compound  symmetry  functional  net moment [μB per atom]
ZrFeRhSi2  I-4m2, tetragonal  r²SCAN  0.0